formula, symmetry, functional, remark, "cell volume (hexagonal axes, Z = 3) [Å³]"
La2FeGaO6, No. 148, PBE, not the ground state, 369.8